Calculations on a vacant Hf site (Va_{Hf}) in HfSnSi₂O₇ (space group C2) with HSE06 yield a charge-state transition level (2-/4-) referenced to the VBM of 2.04 eV and a charge-state transition level (2-/4-) under the CBM of 2.12 eV.
With HSE06, we obtain for Sr substituting for Ca (site 1 of 3) in breyite (CaSiO3) (space group P-1) (1 in 6) a theoretical largest spacing between adjacent energy levels near the Fermi level of 6.411 eV and a theoretical highest occupied to lowest unoccupied eigenvalue gap of 6.411 eV.
Calculations on RhNiPt₂Al₄ (space group Imm2) (-0.8% uniaxial strain parallel to [010]) with HSEsol yield a theoretical energy gap of 0.00 eV.
With HSE06, we obtain for a neutral vacant N site (Va_{N}) (4-fold site) in PdNi₃N (space group Cm) (supercell of 30 atoms) (remark: doubtful: the average over energy may be far from the value at the Fermi level itself, and can even change the other way) a DOS within ~0.4 eV of EF of 0.497 states/eV per atom.
With r2SCAN, we obtain for W3Fe2Si3 (space group P63/mcm) (remark: the magnetic order is undecided) a magnetic moment per atom of 0.54 μB per atom.
With PET-OMAD-S (machine-learned potential), we obtain for CaPdZnGa (space group R3m) a ΔHf of -0.53 eV atom⁻¹.
With r2SCAN, we obtain for Cu₂SiSe₃ (space group Cmc2₁) a max. longitudinal piezo coefficient e of 0.21 C/m², a maximum longitudinal piezoelectric coefficient d33* of 1.6 pC/N, a largest shear piezoelectric modulus d of 3.0 pC/N, an absolute value of the hydrostatic piezoelectric modulus dh of 1.2 pC/N, a piezoelectric voltage constant g33 maximized over crystal orientation of 14.0 mV m/N and a max. thickness-mode k² of 0.3 %.
Calculations on the (011) facet of Zr₃SnN (space group Cmcm) with r2SCAN yield an E_vac − EF of 3.52 eV.
With r2SCAN, we obtain for K₂GeH₆ (space group P3̄m1) a lowest q = 0 optical phonon frequency ν_opt (minus sign if imaginary) of 111.7 cm⁻¹, a mean high-frequency relative permittivity of 3.358 and a n∞ (orientational average) of 1.833.
Calculations on CaB5O7F3 (space group Cmc21) with r2SCAN yield a valence-band separation Ev1 − Ev2 of 0.03 eV.
Calculations on Ni4GeP (space group Pnma) with r2SCAN yield an electric field gradient Vzz at Ge of 7.83 ×10²¹ V/m², a ηQ(Ge) of 0.46, an absolute value of the nuclear quadrupole coupling constant of germanium of 37.1 MHz, a highest zero-field quadrupole resonance frequency of the Ge nuclei of 6.07 MHz, an electric field gradient Vzz at P of 1.73 ×10²¹ V/m² and a ηQ(P) of 0.32.
With r²SCAN+rVV10 with HSE06 band edges, we obtain for Ge vacancy in Cu2ZnGeTe3S (space group Cm) (in the growth that favours it most) an E_f(q = +2, EF = E_VBM) of 2.26 eV, an E_f(q = +1, EF = E_VBM) of 2.37 eV and an E_f(q = -2, EF = E_VBM) of 3.41 eV.